DFT results

We ran r2SCAN+U on monoclinic K₃WF₇ in No. 8 and found that its mean Bader basin volume (K) is 19.9 Å³, its mean Bader basin volume (W) is 11.0 Å³ and its mean Bader basin volume (F) is 15.8 Å³.
When LuO2 in P-1 (on the lattice of YO2) is calculated with PET-OMAD-S (machine-learned potential), the lowest optical phonon at the zone centre (negative if imaginary) is -33.85 cm⁻¹.
When a tetragonal Pd₄S(001)/orthorhombic NiSi(001) stack is calculated with r2SCAN+rVV10, the work of separation is 4.27 J/m², the shortest distance across is 2.27 Å and the contact potential is 0.112 eV.
We ran DFT (r2SCAN) on monoclinic Sr₂Sb₂O₂Se₃ in No. 12 and found that its bulk modulus is 42 GPa.
We ran DFT (r2SCAN) on Na3AuIn2 in Fd-3m and found that its root mean square Fermi speed is 0.39 ×10⁶ m/s, its coupling weighted logarithmic mean phonon energy is 8.7 meV, its coupling weighted root mean square phonon energy is 11 meV, its lambda times mean square phonon energy is 64 meV², its phonon energy below which half of lambda lies is 9.2 meV and its highest phonon energy is 22 meV.
When MnTaTe5 in Cmcm is calculated with r2SCAN+rVV10, the mean Bader charge (Mn) is 0.79 e, the mean Bader charge (Ta) is 1.41 e and the mean Bader charge (Te) is -0.44 e.
We ran DFT (r2SCAN) on the (101) monoclinic V₃₂N₃ surface in No. 10 and found that its surface energy is 2.85 J/m².
When Zn_{Mg} in orthorhombic magnesium sulphate in No. 63 is calculated with r2SCAN with HSE06 band edges, the unpaired electrons (charge 0) is 0.00, the unpaired electrons (charge -1) is 1 and the unpaired electrons (charge -2) is 0.00.
We ran PET-MAD-S 1.6 (machine-learned potential) on Sn2GeSeTe2 in P3m1 (-3% biaxial strain in the (0001) plane) and found that its volume is 29.4 Å³ per atom.
We ran DFT (r2SCAN) on tetragonal HfPd₅Cu₂ in No. 139 (remark: metallic, and in good metals electrons carry most of the heat) and found that its bulk over shear modulus is 2.67, its longitudinal sound speed is 4.79 km/s, its transverse sound speed is 2.39 km/s, its mean sound speed is 2.68 km/s, its Debye temperature is 327 K and its minimum lattice thermal conductivity is 0.89 W/(m K).
When Np-237 Moessbauer spectrometry of tetragonal NpTe₂ in No. 129 is calculated with r2SCAN+rVV10, the isomer shift against NpAl2 (Np) is 29 mm/s.
We ran r2SCAN+rVV10 on hexagonal CaAs in No. 189 and found that its shear modulus is 33 GPa and its Young's modulus is 82 GPa.